Computed values

With DFT (r2SCAN), we obtain for K₃AsO₃S (space group R3c) an energy spacing of the two uppermost valence bands of 0.00 eV. Calculations on InGaAl₂Sb₄ (100) (space group I-4) with r2SCAN+rVV10 yield a specific surface energy of 0.83 J/m^2.